crystal  space group  functional  result
rhombohedral Al8Ni6Mg  R-3, no. 148  r2SCAN meta-GGA  imaginary part of the interband dielectric function at 0.5 eV 29; imaginary part of the interband dielectric function at 0.75 eV 25; imaginary part of the interband dielectric function at 1 eV 14; imaginary part of the interband dielectric function at 1.25 eV 17; imaginary part of the interband dielectric function at 1.5 eV 13; imaginary part of the interband dielectric function at 2 eV 11
tetragonal SnLaSb2  P4/nmm, no. 129  r²SCAN+rVV10  imaginary part of the interband dielectric function at 3 eV 16; imaginary part of the interband dielectric function at 5 eV 7.1
orthorhombic PtPd5Y6  Cmmm, no. 65  r2SCAN meta-GGA  imaginary part of the interband dielectric function at 0.5 eV 14; imaginary part of the interband dielectric function at 0.75 eV 5.3; imaginary part of the interband dielectric function at 1 eV 4.9; imaginary part of the interband dielectric function at 1.25 eV 9.1; imaginary part of the interband dielectric function at 1.5 eV 12; imaginary part of the interband dielectric function at 2 eV 8.1
Zn2Pt2O7  Fd-3m  r2SCAN meta-GGA  imaginary part of the interband dielectric function at 3 eV 0.51; imaginary part of the interband dielectric function at 5 eV 8.7